| Crystal | Space group | Method | ΔHf [eV/atom] |
|---|---|---|---|
| NaLaTi2O6 (sodium lanthanum titanate) | C2/m, no. 12 | hybrid DFT (HSE06) | -3.1 |